Compound & Symmetry & Method & Magnetic moment [μB/formula unit] \\
\hline
Cl$_{4}$HgK$_{2}$ & Pbam & r2SCAN+rVV10 & 0.00 \\